{"compound": "cubic BeRh2Ti", "space_group": "Fm-3m, #225", "method": "r²SCAN", "formation energy per atom [eV/atom]": -0.87}